First-principles data

crystal & functional & remark & result \\
\hline
amorphous Al69Zr16Ti10Hf5 oxide & r2SCAN+rVV10 & a learned potential made the glass & harmonic heat capacity at 500 K 0.770 J/(g K); harmonic heat capacity at 600 K 0.806 J/(g K) \\
amorphous Si0.84Ba0.06Al0.05B0.05O1.328N0.375 & r2SCAN+rVV10 & a learned potential made the glass & harmonic heat capacity at 500 K 0.877 J/(g K); harmonic heat capacity at 600 K 0.936 J/(g K) \\
amorphous (TiO2)0.556(HfO2)0.333(La2O3)0.111 & r2SCAN+rVV10 & a learned potential made the glass & harmonic heat capacity at 100 K 0.162 J/(g K); harmonic heat capacity at 150 K 0.248 J/(g K); harmonic heat capacity at 200 K 0.316 J/(g K); harmonic heat capacity at 250 K 0.366 J/(g K); harmonic heat capacity at room temperature 0.403 J/(g K); harmonic heat capacity at 400 K 0.449 J/(g K) \\
amorphous W56B10N34 & DFT-r2SCAN & a learned potential made the glass & harmonic heat capacity at 500 K 0.207 J/(g K); harmonic heat capacity at 600 K 0.213 J/(g K) \\
amorphous Si75C25 at 2.384 g/cm³ & r2SCAN+rVV10 & a learned potential made the glass & harmonic heat capacity at 100 K 0.248 J/(g K); harmonic heat capacity at 150 K 0.423 J/(g K); harmonic heat capacity at 200 K 0.562 J/(g K); harmonic heat capacity at 250 K 0.667 J/(g K); harmonic heat capacity at room temperature 0.745 J/(g K); harmonic heat capacity at 400 K 0.846 J/(g K) \\
Ni44Pt31P25 glass & DFT-r2SCAN & a learned potential made the glass & harmonic heat capacity at 500 K 0.257 J/(g K); harmonic heat capacity at 600 K 0.259 J/(g K) \\
amorphous Si70Mg30 oxynitride with 60% N & r2SCAN+rVV10 & a learned potential made the glass & harmonic heat capacity at 100 K 0.217 J/(g K); harmonic heat capacity at 150 K 0.382 J/(g K); harmonic heat capacity at 200 K 0.527 J/(g K); harmonic heat capacity at 250 K 0.649 J/(g K); harmonic heat capacity at room temperature 0.750 J/(g K); harmonic heat capacity at 400 K 0.897 J/(g K) \\
amorphous Ge49Sb15S36 & r2SCAN+rVV10 & a learned potential made the glass & harmonic heat capacity at 100 K 0.235 J/(g K); harmonic heat capacity at 150 K 0.294 J/(g K); harmonic heat capacity at 200 K 0.325 J/(g K); harmonic heat capacity at 250 K 0.343 J/(g K); harmonic heat capacity at room temperature 0.354 J/(g K); harmonic heat capacity at 400 K 0.365 J/(g K) \\
amorphous C57H43 (at.%, ρ = 1.752 g/cm³) & r2SCAN+rVV10 & a learned potential made the glass & harmonic heat capacity at 500 K 1.72 J/(g K); harmonic heat capacity at 600 K 1.98 J/(g K) \\
amorphous (Al2O3)0.695(SiO2)0.305 & r2SCAN+rVV10 & a learned potential made the glass & harmonic heat capacity at 500 K 1.01 J/(g K); harmonic heat capacity at 600 K 1.06 J/(g K) \\
Zr66Ni34 glass & DFT-r2SCAN & a learned potential made the glass & harmonic heat capacity at 500 K 0.306 J/(g K); harmonic heat capacity at 600 K 0.308 J/(g K) \\
amorphous Ag21Te79 & r2SCAN+rVV10 & a learned potential made the glass & harmonic heat capacity at 100 K 0.175 J/(g K); harmonic heat capacity at 150 K 0.189 J/(g K); harmonic heat capacity at 200 K 0.194 J/(g K); harmonic heat capacity at 250 K 0.197 J/(g K); harmonic heat capacity at room temperature 0.198 J/(g K); harmonic heat capacity at 400 K 0.200 J/(g K) \\
amorphous La65Al35 oxide & r2SCAN+rVV10 & a learned potential made the glass & harmonic heat capacity at 100 K 0.185 J/(g K); harmonic heat capacity at 150 K 0.264 J/(g K); harmonic heat capacity at 200 K 0.321 J/(g K); harmonic heat capacity at 250 K 0.363 J/(g K); harmonic heat capacity at room temperature 0.393 J/(g K); harmonic heat capacity at 400 K 0.432 J/(g K) \\
amorphous In64Ga23Hf13 oxide & r2SCAN+rVV10 & a learned potential made the glass & harmonic heat capacity at 500 K 0.420 J/(g K); harmonic heat capacity at 600 K 0.433 J/(g K) \\
amorphous Ge28Se55Te17 & r2SCAN+rVV10 & a learned potential made the glass & harmonic heat capacity at 500 K 0.286 J/(g K); harmonic heat capacity at 600 K 0.288 J/(g K) \\
Fe77P16C7 glass & DFT-r2SCAN & a learned potential made the glass & harmonic heat capacity at 500 K 0.488 J/(g K); harmonic heat capacity at 600 K 0.495 J/(g K) \\